With PBEsol, we obtain for monoclinic Cd4SSeTe2 [Cm, monoclinic] a unit cell volume (16 atoms) of 483.4 Å³ and a volume per atom of 30.21 Å³.
Calculations on monoclinic HfSi2Ge3N8 [C2/m, monoclinic] with r2SCAN yield a unit cell volume of 279.4 Å³ and a number of formula units Z of 2.
With LDA, we obtain for cubic ZnCoRuTa [F-43m, cubic] a unit cell volume of 208.9 Å³ and a number of formula units Z of 4.
With rev-vdW-DF2, we obtain for Ge8SSe7 [Pm] a unit cell volume of 372.4 Å³ and a number of formula units Z of 1.
With r2SCAN, we obtain for Ti3W2Zn [P4/mmm] a unit cell volume (Z = 1) of 94.92 Å³ and a volume per atom of 15.82 Å³.
Calculations on VW8Mo4 [R-3m] with PET-OMat-S (machine-learned potential) yield a unit cell volume (hexagonal axes) of 617.4 Å³ and a number of formula units Z of 3.
With EAM (force field), we obtain for orthorhombic Ag2Mg [Cmcm, orthorhombic] a unit cell volume (Z = 4) of 224.3 Å³.
Calculations on trigonal mercurous oxide [P3112, trigonal] with r2SCAN+rVV10 yield a unit cell volume of 173.2 Å³ and a number of formula units Z of 3.